{"formula": "a-SiO2/largely crystalline HfO2 with a mixed SrO_x–TaO_x layer (75% Sr, 25% Ta)", "xc": "r²SCAN with HSE06's opening", "remark": "a learned potential made the glass", "calculated Eg(slab) [eV]": 4.779}
{"formula": "a-SiO2/largely crystalline HfO2 with a mixed GdO_x–TmO_x layer (50% Gd, 50% Tm)", "xc": "r²SCAN with HSE06's opening", "remark": "a learned potential made the glass; 4f levels left out", "calculated Eg(slab) [eV]": 4.867}